{"formula": "LiUCl5", "sg": "C2/c", "xc": "r2SCAN+U", "n(U 6d) per atom summed over filled states": 2.1, "n(U 5f) per atom summed over filled states": 2.7, "occupied U 5f band center relative to the valence band maximum [eV]": -0.82, "n(Cl 3p) per atom summed over filled states": 5.4, "occupied Cl 3p band center relative to the valence band maximum [eV]": -2.33}
{"formula": "CsMn4S8", "sg": "R-3m", "xc": "r2SCAN+rVV10", "Cs-site Vzz [×10²¹ V/m²]": -11.0, "asymmetry parameter η of the Cs EFG tensor": 0.00, "absolute value of the nuclear quadrupole coupling constant of cesium [MHz]": 0.916, "Cs NQR frequency ν_NQR (highest line) [MHz]": 0.196}
{"formula": "ZrCu2Cd", "sg": "Fm-3m", "xc": "HSE06", "calculated band-gap energy [eV]": 0.0}
{"formula": "Li2Ac3OsO9", "sg": "P-3m1", "xc": "r2SCAN", "calculated energy gap for the semiconducting spin direction [eV]": 0.54}
{"formula": "Ba5SrPd4", "sg": "C2/m", "xc": "r2SCAN", "elastic stiffness C11 [GPa]": 40.3, "elastic stiffness C12 [GPa]": 11.4, "elastic stiffness C13 [GPa]": 9.9, "elastic stiffness C22 [GPa]": 36.6, "elastic stiffness C23 [GPa]": 15.8, "elastic stiffness C33 [GPa]": 24.5}
{"formula": "LaSeBr", "sg": "P2_1/c", "xc": "r2SCAN+rVV10", "density ρ [g cm⁻³]": 5.14, "decomposition energy (negative if stable) [meV atom⁻¹]": 17, "cohesive energy of the solid [eV per atom]": 5.12}
{"formula": "MgBeTe2", "sg": "P2/m", "xc": "r2SCAN+rVV10", "net magnetization [μ_B/atom]": 0.0}
{"formula": "Hf2RhIrAs2", "sg": "Pm", "case": "O incorporated on the As sublattice, on the 1a site, fractional coordinates 0.88, 0, 0.63", "xc": "r2SCAN with HSE06 band edges", "remark": "further charges may be stable", "number of unpaired electrons (q = 0)": 1, "number of unpaired electrons (q = -1)": 0.00}
{"formula": "C16H17ClN4OS", "sg": "P-1", "xc": "r2SCAN+rVV10 shifted to the HSE06 gap", "RI (long-wavelength limit)": 1.75, "ε∞": 3.05, "n at 589 nm": 1.79, "long-wavelength birefringence": 0.174, "birefringence Δn at 589 nm": 0.202, "Abbe number": 23}
{"formula": "Co4Ni7Cu", "sg": "P-3m1", "xc": "r2SCAN", "net magnetization [T]": 1.13, "spin polarisation P(EF) [%]": -70}
{"formula": "ZnMnO2", "sg": "I-42d", "xc": "HSE06", "largest unsigned sphere-projected magnetic moment among manganese sites [Bohr magnetons]": 4.03}
{"formula": "C11H12O4", "sg": "P-1", "xc": "HSE06", "calculated band-gap energy [eV]": 4.2}
{"formula": "Mg2HgZn3S6", "sg": "P3m1", "xc": "r2SCAN-L", "calculated lowest direct band-gap energy E_dir [eV]": 1.301}
{"formula": "C12H4N4S3", "sg": "Pna21", "xc": "r2SCAN+D3(BJ)", "remark": "without LO-TO splitting", "maximum zone-center phonon frequency (no LO-TO splitting) [cm-1]": 3231}
{"formula": "InGaVF6", "sg": "P312", "xc": "r2SCAN+U", "site-averaged V spin moment (incl. induced contributions) [Bohr magnetons]": 3}
{"formula": "ScPt2Al", "sg": "Pmmm", "xc": "r2SCAN", "unscreened Drude plasma frequency ħω_p [eV]": 5.85, "minimum unscreened plasma energy over polarizations [eV]": 4.18, "lowest volume plasmon energy Ep [eV]": 17.11, "Q_LSP (−ε′/ε″) at 633 nm": 0.30, "fraction of incident sunlight absorbed by an opaque specimen [%]": 40, "T_vis of a 10 nm film [%]": 34}